1. CsZn4P2As in P4/mmm: HSE cell volume 180.6 Å³, number of formula units Z 1
2. HfCrB4 in P6/mmm: r²SCAN cell volume (6 atoms) 53.28 Å³
3. Ba2Cu2STeSe in Cm: PET-MAD-S 1.6 (machine-learned potential) cell volume (Z = 2) 364.5 Å³, volume per atom 26.03 Å³
4. LaNiSn3 in Pmn21: r²SCAN cell volume (Z = 2) 242.6 Å³